Computed values

LiLa2NbO6 in P21/c was studied in hybrid DFT (HSE06), where its magnetic moment equals 0.00 μB per formula unit.